Computed values

## SrLaMnSbO6 (space group Pc), (111) surface
r2SCAN+U results
surface energy per unit area: 1.26 J/m²